Calculated properties

r²SCAN predicts that the (111) facet of cuprite Cu2O (on: cation) has an energy change upon CO adsorption on a metal or metalloid ion of -1.60 eV, an energy change upon H2O adsorption on a metal or metalloid ion of -1.02 eV and a CO adsorption energy minus H2O adsorption energy on a metal/metalloid cation of -0.58 eV.
r²SCAN gives the (100) facet of Cr3Co2O12 (P2_13) (on: cation) an energy change upon CO adsorption on a metal or metalloid ion of -1.13 eV, an energy change upon H2O adsorption on a metal or metalloid ion of -1.39 eV and a CO adsorption energy minus H2O adsorption energy on a metal/metalloid cation of 0.26 eV.